formula	symmetry	functional	result
TaNb3In	C2/m	DFT (r2SCAN)	DOS(E_F) (with SOC) 1.00 per eV per atom
Zn4GaSn	F-43m	DFT (r2SCAN)	DOS(E_F) (with SOC) 0.33 per eV per atom
Ag2PoAt	P-1	r2SCAN+rVV10	DOS(E_F) (with SOC) 0.03 per eV per atom
AgAu2Zn6 intermetallic	C2/m, #12	DFT (r2SCAN)	DOS(E_F) (with SOC) 0.28 per eV per atom
W2NiIr9	P4/mmm	DFT (r2SCAN)	DOS(E_F) (with SOC) 0.56 per eV per atom; cohesive energy per atom with spin-orbit coupling (SOC) 6.67 eV per atom
cesium sodium plutonium chloride Cs3NaPu2Cl9	P-3m1, #164	r2SCAN+rVV10	DOS(E_F) (with SOC) 0.37 per eV per atom
YScZn2Sn2 intermetallic	P63/mmc, #194	DFT (r2SCAN)	DOS(E_F) (with SOC) 0.18 per eV per atom
ScHfPd3 intermetallic	C2/m, #12	DFT (r2SCAN)	DOS(E_F) (with SOC) 0.44 per eV per atom